ZnCd2HgS3Se (Pm) | GGA-PBEsol | conventional cell volume: 193.4 Å³ | number of formula units Z: 1 | volume per atom: 24.17 Å³
CuHfF6 (Fm-3m) | r2SCAN meta-GGA | conventional cell volume: 514.6 Å³ | number of formula units Z: 4 | volume per atom: 16.08 Å³
PrCu2Si2 (I4/mmm) | MACE-MPA-0 (machine-learned potential) | conventional cell volume (Z = 2): 169.4 Å³
Mg₂Cd₂S₃Se (Pmmm) | r2SCAN meta-GGA | conventional cell volume: 158.9 Å³ | number of formula units Z: 1 | volume per atom: 19.86 Å³
Ag₂Ga₂Bi (I4/mmm) | r2SCAN meta-GGA | conventional cell volume (10 atoms): 206.4 Å³
MgSi₂ (P3̄m1) | MACE-MPA-0 (machine-learned potential) | conventional cell volume: 57.42 Å³ | number of formula units Z: 1
Ge₃SSeTe (P3m1) | GGA-PBEsol | conventional cell volume: 134.2 Å³ | number of formula units Z: 1 | volume per atom: 22.36 Å³
NbZr₂TiN₄ (Pmm2) | GGA-PBEsol | conventional cell volume (Z = 1): 86.99 Å³
BaCuSnF₆ (C2) | GGA-PBEsol | conventional cell volume (18 atoms): 324.8 Å³
Pb₄Zn₄S₇Se (Cm) | GGA-PBEsol | conventional cell volume: 754.8 Å³ | number of atoms in the cell: 32
ZrMo3N4 (P-3m1) | r2SCAN meta-GGA | conventional cell volume (Z = 1): 83.89 Å³
BaSiN₂ (I4̄2d) | PET-MAD-S 1.6 (machine-learned potential) | conventional cell volume: 229.4 Å³ | number of atoms in the cell: 16
Cs₂BaCd₂O₄ (C2/m) | r2SCAN meta-GGA | conventional cell volume (18 atoms): 407.3 Å³
HgGeF5 (P-1) | r2SCAN+rVV10 | conventional cell volume (Z = 2): 203.3 Å³
YZrNi₂ (Pmma) | r2SCAN meta-GGA | conventional cell volume (8 atoms): 145.0 Å³
NaPt3Tl2 (P63/mmc) | r2SCAN+rVV10 | conventional cell volume: 253.4 Å³ | number of formula units Z: 2 | volume per atom: 21.12 Å³
BiO₂ (C2/c) | DFT-LDA | conventional cell volume (24 atoms): 331.2 Å³
pyrochlore Sm₂Ti₂O₇ | GGA-PBEsol | conventional cell volume (Z = 8): 1057 Å³ | volume per atom: 12.01 Å³
Cu₂SiSe₂Te (Imm2) | r2SCAN meta-GGA | conventional cell volume: 268.9 Å³ | number of formula units Z: 2
In₄Te₂SeS (P3m1) | DFT-LDA | conventional cell volume: 242.9 Å³ | number of formula units Z: 1
Gd₂SnO₄ (C2/c) | r2SCAN+rVV10 | conventional cell volume: 878.6 Å³ | number of atoms in the cell: 56
WC₃O₈ (C2) | GGA-PBE | conventional cell volume: 232.2 Å³ | number of formula units Z: 2
HfSnSe₂S (Pnma) | HSE06+D3 | conventional cell volume: 481.8 Å³ | number of formula units Z: 4
Bi₄Nb₁₀TcTeO₃₆ (P1) | r2SCAN meta-GGA | conventional cell volume: 672.9 Å³ | number of atoms in the cell: 52
PdReCl6 (R-3) | r2SCAN+rVV10 | conventional cell volume (hexagonal axes, 48 atoms): 1088 Å³
RaBe3O4 (P1) | r2SCAN+rVV10 | conventional cell volume: 184.6 Å³ | number of atoms in the cell: 16 | volume per atom: 11.54 Å³
Ho(CO₃)(OH) (P2₁2₁2₁) | r2SCAN meta-GGA | conventional cell volume (28 atoms): 280.0 Å³
La₂SmAl₆ (P6/mmm) | r2SCAN meta-GGA | conventional cell volume: 212.5 Å³ | number of formula units Z: 1 | volume per atom: 23.61 Å³
cubic CaSiO₃ perovskite (Pm3̄m) | rigid-ion Morse (force field) | conventional cell volume (Z = 1): 48.31 Å³ | volume per atom: 9.662 Å³
W2CoAg (Pmm2) | GGA-PBEsol | conventional cell volume (4 atoms): 57.29 Å³ | volume per atom: 14.32 Å³
Sb2Os2O7 (Fd-3m) | r2SCAN meta-GGA | conventional cell volume (Z = 8): 1053 Å³
double perovskite Ba2ScTaO6 (Fm-3m) | PBE0 | conventional cell volume (Z = 4): 555.6 Å³